DFT results

With r2SCAN, we obtain for Pd8Zn3P2 in Cmmm an ω_p of 4.07 eV, a root mean square (RMS) electron velocity on the Fermi surface of 6.49 ×10⁵ m/s, a ρ_0λ product of 21.2 ×10⁻¹⁶ Ω m², a minimum unscreened plasma frequency of 3.69 eV, an ω_p,max of 4.41 eV and a resistivity–mean free path product along the best axis of 19.2 ×10⁻¹⁶ Ω m².

With r2SCAN, we obtain for Na2YPaS4 in P2/m an ω_p of 0.48 eV, a root mean square (RMS) electron velocity on the Fermi surface of 1.11 ×10⁵ m/s, a ρ_0λ product of 281 ×10⁻¹⁶ Ω m², a minimum unscreened plasma frequency of 0.23 eV, an ω_p,max of 0.58 eV and a resistivity–mean free path product along the best axis of 186 ×10⁻¹⁶ Ω m².